DFT (r2SCAN) predicts that Y2Rh5Zn2Sn (P4/mbm) has a unscreened plasma energy of free electrons of 4.05 eV, a least unscreened plasma energy over polarisations of 3.11 eV, a lowest plasmon of 11.80 eV, a plasmonic quality −ε1/ε2 at 633 nm of 0.20, a sunlight absorbed by an opaque piece of 42 % and a daylight through a 10 nm film of 29 %.
DFT (r2SCAN) predicts that rhombohedral intermetallic SrPt2Al (#166) has a unscreened plasma energy of free electrons of 4.28 eV, a least unscreened plasma energy over polarisations of 3.39 eV, a lowest plasmon of 12.75 eV, a plasmonic quality −ε1/ε2 at 633 nm of 0.58, a sunlight absorbed by an opaque piece of 36 % and a daylight through a 10 nm film of 36 %.
DFT (r2SCAN) predicts that tetragonal intermetallic BaAgIn3 (#107) has a unscreened plasma energy of free electrons of 5.26 eV, a least unscreened plasma energy over polarisations of 4.57 eV, a lowest plasmon of 10.22 eV, a plasmonic quality −ε1/ε2 at 633 nm of 0.39, a sunlight absorbed by an opaque piece of 38 % and a daylight through a 10 nm film of 30 %.
DFT (r2SCAN) predicts that monoclinic intermetallic Mg2ZnAl3 (#8) has a unscreened plasma energy of free electrons of 5.84 eV, a least unscreened plasma energy over polarisations of 5.17 eV, a lowest plasmon of 13.37 eV, a plasmonic quality −ε1/ε2 at 633 nm of 0.11, a sunlight absorbed by an opaque piece of 30 % and a daylight through a 10 nm film of 6 %.
r2SCAN+rVV10 predicts that trigonal Y3Sb2As (#164) has a unscreened plasma energy of free electrons of 2.26 eV, a lowest plasmon of 15.47 eV, a sunlight absorbed by an opaque piece of 61 %, a daylight through a 10 nm film of 35 %, a width of hyperbolic range of 0.00 eV and a mean interband ε2 from 800 to 2500 nm of 8.3.
DFT (r2SCAN) gives orthorhombic ordered Hf0.5Zr0.5Pt (#38) a unscreened plasma energy of free electrons of 3.92 eV, a least unscreened plasma energy over polarisations of 3.30 eV, a lowest plasmon of 13.89 eV, a plasmonic quality −ε1/ε2 at 633 nm of 0.08, a sunlight absorbed by an opaque piece of 43 % and a daylight through a 10 nm film of 29 %.
DFT (r2SCAN) predicts that tetragonal intermetallic Ti9GaAl2 (#123) has a unscreened plasma energy of free electrons of 2.73 eV, a least unscreened plasma energy over polarisations of 2.57 eV, a lowest plasmon of 16.47 eV, a plasmonic quality −ε1/ε2 at 633 nm of 0.02, a sunlight absorbed by an opaque piece of 39 % and a daylight through a 10 nm film of 20 %.
DFT (r2SCAN) predicts that tetragonal intermetallic Ba2Ag3InGa4 (#115) has a unscreened plasma energy of free electrons of 4.32 eV, a least unscreened plasma energy over polarisations of 3.14 eV, a lowest plasmon of 10.84 eV, a plasmonic quality −ε1/ε2 at 633 nm of 0.59, a sunlight absorbed by an opaque piece of 36 % and a daylight through a 10 nm film of 34 %.
DFT (r2SCAN) gives cubic intermetallic NpAl3 (#221) a unscreened plasma energy of free electrons of 3.66 eV, a lowest plasmon of 15.55 eV, a sunlight absorbed by an opaque piece of 42 %, a daylight through a 10 nm film of 18 % and a mean interband ε2 from 800 to 2500 nm of 35.
r2SCAN+rVV10 predicts that hexagonal calcium bismuth antimonide (Ca3Bi2Sb) (#193) has a unscreened plasma energy of free electrons of 4.78 eV, a least unscreened plasma energy over polarisations of 1.56 eV, a lowest plasmon of 5.69 eV, a sunlight absorbed by an opaque piece of 56 % and a width of hyperbolic range of 1.49 eV.
DFT (r2SCAN) gives rhombohedral intermetallic Pd3Au2In2 (#166) a unscreened plasma energy of free electrons of 6.82 eV, a least unscreened plasma energy over polarisations of 6.09 eV, a plasmonic quality −ε1/ε2 at 633 nm of 0.83, a sunlight absorbed by an opaque piece of 29 %, a daylight through a 10 nm film of 42 % and a width of hyperbolic range of 0.00 eV.
DFT (r2SCAN) predicts that triclinic intermetallic AgGa5Al2 (#1) has a unscreened plasma energy of free electrons of 7.61 eV, a least unscreened plasma energy over polarisations of 6.80 eV, a lowest plasmon of 13.65 eV, a plasmonic quality −ε1/ε2 at 633 nm of 0.93, a sunlight absorbed by an opaque piece of 18 % and a daylight through a 10 nm film of 9 %.
DFT (r2SCAN) predicts that monoclinic intermetallic ZrCuZn11 (#12) has a unscreened plasma energy of free electrons of 5.15 eV, a least unscreened plasma energy over polarisations of 4.34 eV, a lowest plasmon of 13.20 eV, a plasmonic quality −ε1/ε2 at 633 nm of 0.00, a sunlight absorbed by an opaque piece of 37 % and a daylight through a 10 nm film of 20 %.
DFT (r2SCAN) gives Ta5Mo4Co (P4/mmm) a unscreened plasma energy of free electrons of 5.48 eV, a least unscreened plasma energy over polarisations of 4.13 eV, a lowest plasmon of 23.92 eV, a plasmonic quality −ε1/ε2 at 633 nm of 0.03, a sunlight absorbed by an opaque piece of 36 % and a daylight through a 10 nm film of 22 %.
DFT (r2SCAN) gives LaFeBN (P4/nmm) a unscreened plasma energy of free electrons of 2.70 eV, a least unscreened plasma energy over polarisations of 1.55 eV, a lowest plasmon of 13.61 eV, a sunlight absorbed by an opaque piece of 52 %, a daylight through a 10 nm film of 32 % and a width of hyperbolic range of 0.00 eV.
DFT (r2SCAN) gives CaRh2Ge2 (P4/nmm) a unscreened plasma energy of free electrons of 4.04 eV, a least unscreened plasma energy over polarisations of 2.35 eV, a lowest plasmon of 14.98 eV, a plasmonic quality −ε1/ε2 at 633 nm of 0.76, a sunlight absorbed by an opaque piece of 37 % and a daylight through a 10 nm film of 37 %.